At the PBEsol+DMFT level, ClSV in #12 shows an electronic heat capacity coefficient of 12.699 mJ/(mol K²).
According to PBEsol+DMFT, Hf₃Mo₂Se₉Te in #156 has an electronic heat capacity coefficient of 5.79 mJ/(mol K²).